Q: What does r2SCAN meta-GGA give for GaLu2O7Sb (space group Imma)?
A: The mean Bader atomic volume of lutetium is 11.8 Å³, the mean Bader atomic volume of gallium is 7.2 Å³, the mean Bader atomic volume of antimony is 8.8 Å³ and the mean Bader atomic volume of oxygen is 12.7 Å³.

Q: What does r2SCAN meta-GGA give for BaCaIn2Zn2 (space group P-3m1)?
A: The occupation n_5p per Ba atom is 6.0, the Ba 5p-band center vs. EF (occupied states) is -14.04 eV, the occupation n_3d per Zn atom is 10, the Zn 3d-band center vs. EF (occupied states) is -7.31 eV, the occupation n_5s per In atom is 1.6 and the In 5s-band center vs. EF (occupied states) is -5.49 eV.

Task: estimate the r2SCAN+U result for EuO3U (space group Pnma).
Answer: opposite-spin valence band edge below the VBM 3.68 eV and energy of the other spin channel's band edge above the conduction band minimum 1.06 eV

Task: estimate the r2SCAN meta-GGA result for BiCu2LaO2Se2 (space group P4mm).
Answer: maximum thickness-shear electromechanical coupling coefficient k² 33.3 %, largest thin-film piezoelectric coefficient e31,f 2.79 C m⁻² and highest figure of merit for piezoelectric energy harvesting 15.4 GPa

Q: What does r2SCAN+rVV10 give for Ag2AlInSe4 (space group I-4)?
A: The elastic constant C16 is 0.7 GPa.

Task: estimate the PET-OMat-S (machine-learned potential) result for Ag4Sb2Sr (space group R-3m) (+3% uniaxial strain parallel to [11-20]) (remark: without LO-TO splitting).
Answer: top zone-centre optical mode 129 cm^-1

Q: What does r2SCAN meta-GGA give for cristobalite-type boron arsenate (at 300 kelvin)?
A: The lattice thermal conductivity along the a axis is 41 W m-1 K-1, the κ_lat (b axis) is 41 W m-1 K-1 and the κL,c is 34 W m-1 K-1.

Task: estimate the r2SCAN+rVV10 result for TiNbCN (space group C2/m).
Answer: formation enthalpy -1.29 eV/atom